* YAsSe [Pnma]: r²SCAN with spin–orbit coupling (remark: The undoped crystal's own electrons and holes change the coefficient by 10 μV/K or more up to 10¹⁹ per cm³ at 300 K, up to 10²⁰ at 600 K and up to 10²⁰ at 900 K, and the second set's often at heavier doping and lower temperature too. Those values, of which some even have their sign reversed, hang on the gap, and on giving electrons and holes the same relaxation time. r2SCAN usually makes a gap too narrow) thermoelectric power of the undoped crystal at 600 K with density-of-states scattering 8 μV K⁻¹, thermoelectric power of the undoped crystal at 900 K with density-of-states scattering -35 μV K⁻¹
* PdNdAs [P6$_3$/mmc, No. 194]: r²SCAN with spin–orbit coupling (remark: The undoped crystal's own electrons and holes change the coefficient by 10 μV/K or more up to 10²⁰ per cm³ at 300 K, up to 10²¹ at 600 K and up to 10²¹ at 900 K, and the second set's often at heavier doping and lower temperature too. Those values, of which some even have their sign reversed, hang on the overlap, and on giving electrons and holes the same relaxation time. r2SCAN can close a real gap. In the DFT code and without spin-orbit coupling, HSE06 gives these bands no gap) thermoelectric power of the undoped crystal at 300 K with density-of-states scattering 66 μV K⁻¹, thermoelectric power of the undoped crystal at 600 K with density-of-states scattering 103 μV K⁻¹, thermoelectric power of the undoped crystal at 900 K with density-of-states scattering 92 μV K⁻¹
* Al$_2$MgSi$_2$ [P$\bar{3}$m1, No. 164]: r²SCAN with spin–orbit coupling (remark: The undoped crystal's own electrons and holes change the coefficient by 10 μV/K or more up to 10²¹ per cm³ at 300 K, up to 10²¹ at 600 K and up to 10²¹ at 900 K, and the second set's often at heavier doping and lower temperature too. Those values, of which some even have their sign reversed, hang on the overlap, and on giving electrons and holes the same relaxation time. r2SCAN can close a real gap. HSE06 gives these bands no gap) thermoelectric power of the undoped crystal at 300 K with density-of-states scattering -18 μV K⁻¹, thermoelectric power of the undoped crystal at 600 K with density-of-states scattering -29 μV K⁻¹, thermoelectric power of the undoped crystal at 900 K with density-of-states scattering -34 μV K⁻¹
* CdSbS2Br [C2/m]: r²SCAN with spin–orbit coupling thermoelectric power of the undoped crystal at 900 K with density-of-states scattering -958 μV K⁻¹
* ZrSiS [P4/nmm, No. 129]: r²SCAN with spin–orbit coupling (remark: The undoped crystal's own electrons and holes change the coefficient by 10 μV/K or more up to 10²⁰ per cm³ at 300 K, up to 10²¹ at 600 K and up to 10²¹ at 900 K, and the second set's often at heavier doping and lower temperature too. Those values hang on the overlap, and on giving electrons and holes the same relaxation time. r2SCAN can close a real gap) thermoelectric power of the undoped crystal at 600 K with density-of-states scattering 22 μV K⁻¹, thermoelectric power of the undoped crystal at 900 K with density-of-states scattering 34 μV K⁻¹